Computed values

When GeAs2Te4 (space group R-3m) is calculated with r2SCAN+rVV10, the ρ is 6.22 g/cm3 and the crystal binding energy relative to isolated atoms is 2.88 eV atom⁻¹. Experiment gives it a density of 6.26 g/cm³ (trigonal, X-ray density).
We ran r2SCAN+rVV10 on Pt2ZrS6 (space group P-31m) and found that its ρ is 5.88 g/cm3, its formation energy with respect to competing phases is 104 meV/atom and its crystal binding energy relative to isolated atoms is 4.87 eV atom⁻¹.
We ran PBE on LiYS2 (space group R-3m) and found that its ρ is 3.25 g/cm3, its formation energy with respect to competing phases is -42 meV/atom and its crystal binding energy relative to isolated atoms is 4.86 eV atom⁻¹.
We ran r2SCAN on Hf2CN (space group I41/amd) and found that its ρ is 13.20 g/cm3, its formation energy with respect to competing phases is -13 meV/atom, its crystal binding energy relative to isolated atoms is 7.85 eV atom⁻¹ and its electronic density of states at the Fermi level N(EF) is 0.20 per eV per atom.
We ran r2SCAN on CuLaAs2 (space group I4/mmm) and found that its ρ is 7.02 g/cm3, its formation energy with respect to competing phases is 7 meV/atom, its crystal binding energy relative to isolated atoms is 4.38 eV atom⁻¹ and its electronic density of states at the Fermi level N(EF) is 0.22 per eV per atom.
When CrMnNaF6 (space group R3) is calculated with PBE, the ρ is 3.27 g/cm3, the formation energy with respect to competing phases is 28 meV/atom and the crystal binding energy relative to isolated atoms is 4.37 eV atom⁻¹. Experiment gives CrMnNaF6 (P321) a density of 3.52 g/cm³ (single crystal).
When Rb2IO6N (space group Cm) is calculated with r2SCAN+rVV10, the ρ is 3.98 g/cm3, the formation energy with respect to competing phases is 27 meV/atom and the crystal binding energy relative to isolated atoms is 3.57 eV atom⁻¹.
We ran r2SCAN+rVV10 on InNa5S4 (space group P21212) and found that its ρ is 2.48 g/cm3, its formation energy with respect to competing phases is 37 meV/atom and its crystal binding energy relative to isolated atoms is 3.25 eV atom⁻¹.
We ran PBE on Ra4AuHg2Tl (space group P4/mmm) and found that its ρ is 8.90 g/cm3, its crystal binding energy relative to isolated atoms is 1.80 eV atom⁻¹ and its electronic density of states at the Fermi level N(EF) is 0.70 per eV per atom.
We ran r2SCAN+U on MnPbCs2F6 (space group P63/mmc) and found that its ρ is 5.31 g/cm3 and its formation energy with respect to competing phases is 13 meV/atom.
We ran r2SCAN+U on FeMn2AgO6 (space group C2/m) and found that its ρ is 4.76 g/cm3.
When Sn2NaN3 (space group Cmc21) is calculated with r2SCAN+rVV10, the ρ is 5.40 g/cm3, the formation energy with respect to competing phases is 31 meV/atom and the crystal binding energy relative to isolated atoms is 3.84 eV atom⁻¹.
When Al2Ca4Li3H9 (space group I4mm) is calculated with r2SCAN, the ρ is 1.82 g/cm3, the formation energy with respect to competing phases is 141 meV/atom, the crystal binding energy relative to isolated atoms is 2.70 eV atom⁻¹ and the electronic density of states at the Fermi level N(EF) is 0.11 per eV per atom.
When Au4La3Ge4 (space group Immm) (treated as non-magnetic) is calculated with PBE, the ρ is 10.04 g/cm3, the crystal binding energy relative to isolated atoms is 4.36 eV atom⁻¹ and the electronic density of states at the Fermi level N(EF) is 0.31 per eV per atom.
When NiTe2 (space group C2/c) (no spin) is calculated with r2SCAN+rVV10, the ρ is 6.08 g/cm3 and the crystal binding energy relative to isolated atoms is 3.33 eV atom⁻¹. Experiment gives NiTe2 (melonite, P-3m1) a density of 7.74 g/cm³ (calculated from cell).
When PaGaTe (space group I4/mmm) is calculated with PBEsol, the ρ is 9.87 g/cm3 and the electronic density of states at the Fermi level N(EF) is 0.85 per eV per atom.
When GeH2 (space group Pnma) is calculated with r2SCAN+rVV10, the ρ is 3.06 g/cm3, the formation energy with respect to competing phases is 115 meV/atom and the crystal binding energy relative to isolated atoms is 2.80 eV atom⁻¹.
When Hg2CuS2I (space group Cmc21) is calculated with r2SCAN+rVV10, the ρ is 7.00 g/cm3, the formation energy with respect to competing phases is 29 meV/atom and the crystal binding energy relative to isolated atoms is 2.45 eV atom⁻¹. When Hg2CuS2I (orthorhombic) is measured, the density is 6.89 g/cm³ (calculated from X-ray cell).
We ran r2SCAN on Al2Ir3Mg2 (space group I4/mmm) and found that its ρ is 10.90 g/cm3, its formation energy with respect to competing phases is 21 meV/atom, its crystal binding energy relative to isolated atoms is 5.35 eV atom⁻¹ and its electronic density of states at the Fermi level N(EF) is 0.14 per eV per atom.
When NpS2 (space group Fm-3m) is calculated with r2SCAN, the ρ is 7.31 g/cm3, the formation energy with respect to competing phases is -9 meV/atom and the crystal binding energy relative to isolated atoms is 5.29 eV atom⁻¹.
We ran r2SCAN on B2 TiPt (space group Pm-3m) and found that its ρ is 12.77 g/cm3, its formation energy with respect to competing phases is 171 meV/atom, its crystal binding energy relative to isolated atoms is 6.00 eV atom⁻¹ and its electronic density of states at the Fermi level N(EF) is 1.25 per eV per atom.
We ran PBE on PrMn2Si2 (space group I4/mmm) and found that its ρ is 6.08 g/cm3, its formation energy with respect to competing phases is -36 meV/atom and its electronic density of states at the Fermi level N(EF) is 0.56 per eV per atom. Experimentally, it has a density of 5.94 g/cm³ (ThCr2Si2 type, powder, 293 K, from lattice constants, neutron diffraction).
We ran r2SCAN on Ba2CuRuO6 (space group I4/mmm) and found that its ρ is 6.77 g/cm3, its crystal binding energy relative to isolated atoms is 5.00 eV atom⁻¹ and its electronic density of states at the Fermi level N(EF) is 0.54 per eV per atom.
When Y4CuSn3 (space group I-42m) is calculated with r2SCAN, the ρ is 6.27 g/cm3, the formation energy with respect to competing phases is 261 meV/atom, the crystal binding energy relative to isolated atoms is 4.31 eV atom⁻¹ and the electronic density of states at the Fermi level N(EF) is 0.66 per eV per atom.